Simulation summary

Compound, Symmetry, System, Method, Remark, Result
Ra2PoO4, I4/mmm, -, r²SCAN, -, mean electron mass 0.16 m_e
magnesium tungstate (MgWO4), P2/c, hole-type charge carriers, HSE06+SOC, -, highest power factor over relaxation time (300 K) 9.4 ×10¹⁰ W/(m K² s); highest power factor over relaxation time (600 K) 26 ×10¹⁰ W/(m K² s); highest power factor over relaxation time (900 K) 38 ×10¹⁰ W/(m K² s)
austinite (calcium zinc arsenate hydroxide), -, hole-type charge carriers, HSE06+SOC, -, highest power factor over relaxation time (300 K) 14 ×10¹⁰ W/(m K² s); highest power factor over relaxation time (600 K) 20 ×10¹⁰ W/(m K² s); highest power factor over relaxation time (900 K) 21 ×10¹⁰ W/(m K² s)
monticellite (calcium magnesium orthosilicate), Pnma, "neutral magnesium monovacancy, Mg-rich", r²SCAN, -, unrelaxed formation energy 10.34 eV; change of net moment 2 μB
Ba3Ga2Al3, P6_3/mmc, "substitutional potassium impurity at the barium site (14-fold site), 1 in 12", r2SCAN+SOC, doubtful: it includes the strain energy of another functional's geometry, substitution energy 1.22 eV
CuRu2O6, P321, -, r²SCAN, -, nearest neighbours (Ru–O) 1.91 Å; nearest neighbours (Cu–O) 1.96 Å
Ba3Tc2O7, I4/mmm, -, r²SCAN, -, Neel temperature 570 K; mean field temperature 1020 K; Curie Weiss temperature -893 K; magnon bandwidth 206 meV; fastest magnon speed 81 km/s
KZn4Sb3O12, R3, -, r²SCAN, -, electron density of states mass 0.29 m_e; effective density of conduction states at 300 K 3.9e+18 per cm³; distance to the next conduction band 2.90 eV; hole mass 8.4 m_e; hole density of states mass 18 m_e; effective density of valence states at 300 K 1.9e+21 per cm³
Mn substituting for Ga or In at the In0.25Ga0.75As/GaAs(001) interface, -, 1.56×10¹⁴ per cm², r²SCAN, -, "energy relative to the main interface site (in place of Ga, in the interior of GaAs) 0.24 eV; energy relative to the main interface site (in place of Ga, in the seventh atomic layer of GaAs) 0.24 eV; energy relative to the main interface site (in place of Ga, in the third atomic layer of GaAs) 0.22 eV; energy relative to the main interface site (in place of Ga, in the first atomic layer of GaAs) 0.18 eV; energy relative to the main interface site (in place of In, in the second atomic layer of In0.25Ga0.75As) 0.26 eV; energy relative to the main interface site (in place of Ga, in the second atomic layer of In0.25Ga0.75As) 0.00 eV"
Pt4AlSi3, Pm, -, r²SCAN, -, elastic constant (C44) 108 GPa; elastic constant (C55) 104 GPa; elastic constant (C66) 63.1 GPa; elastic constant (C15) 5.0 GPa; elastic constant (C25) 2.7 GPa; elastic constant (C35) -0.1 GPa
Cu2CdSnTe3Se, Cm, -, r2SCAN+rVV10, -, "rms displacement at 298 K (Sn, a) 0.116 Å; rms displacement at 298 K (Sn, b) 0.112 Å; rms displacement at 298 K (Sn, c) 0.114 Å; rms displacement at 298 K (Te, a) 0.120 Å; rms displacement at 298 K (Te, b) 0.113 Å; rms displacement at 298 K (Te, c) 0.121 Å"
CaFeO2, P-42_1m, -, r2SCAN+U, -, electron density of states mass 0.57 m_e; effective density of conduction states at 300 K 1.1e+19 per cm³; distance to the next conduction band of its spin 0.72 eV; hole mass 3.7 m_e; hole density of states mass 8.4 m_e; effective density of valence states at 300 K 6.1e+20 per cm³